Calculated properties

According to hybrid DFT (HSE06), InTlSi2Se6 (space group P1, #1) has a calculated minimum direct energy gap of 3.23 eV.
At the hybrid DFT (HSE06) level, PtK2As2 (space group Cmcm, #63) shows a calculated minimum direct energy gap of 0.87 eV.
At the hybrid DFT (HSE06) level, Al2SrP2 (space group P6_3/mmc, #194) shows a calculated minimum direct energy gap of 2.06 eV, a density of 2.98 g/cc and an energy relative to competing phases of 43 meV/atom.
At the hybrid DFT (HSE06) level, RbV(AsO4)2 (space group C2/m) shows a calculated minimum direct energy gap of 2.37 eV.
At the r²SCAN+rVV10 level, Tl2Mo2O7 (space group P-1) shows a calculated minimum direct energy gap of 2.75 eV.
According to r²SCAN+U, W2MnO7 (space group R-3, #148) has a calculated minimum direct energy gap of 3.08 eV.
According to hybrid DFT (HSE06), LiAgCl2 (space group P63mc) has a calculated minimum direct energy gap of 4.40 eV.
At the hybrid DFT (HSE06) level, DyGaO3 (dysprosium orthogallate) (space group Pnma, #62) (remark: 4f levels left out) shows a calculated minimum direct energy gap of 5.79 eV.
According to hybrid DFT (HSE06), AcSBr (space group Pca2_1, #29) has a calculated minimum direct energy gap of 4.17 eV.
According to hybrid DFT (HSE06), Rb2CsI6Br (space group Cm, #8) has a calculated minimum direct energy gap of 2.52 eV.
According to hybrid DFT (HSE06), FePS (space group P21/c) has a calculated minimum direct energy gap of 1.61 eV.
According to hybrid DFT (HSE06), TaLa2NaO6 (space group I4/m, #87) has a calculated minimum direct energy gap of 4.97 eV.
At the hybrid DFT (HSE06) level, W2AcRbO8 (space group I-4, #82) shows a calculated minimum direct energy gap of 5.89 eV, a density of 6.86 g/cc and an energy relative to competing phases of 21 meV/atom.
According to r²SCAN+rVV10, Gd(OH)2Cl (space group P4mm) has a calculated minimum direct energy gap of 3.13 eV.
According to hybrid DFT (HSE06), CsAsO2 (cesium metaarsenite) (space group Pbcm, #57) has a calculated minimum direct energy gap of 5.09 eV.
According to hybrid DFT (HSE06), CsBS2 (space group Immm, #71) has a calculated minimum direct energy gap of 3.77 eV.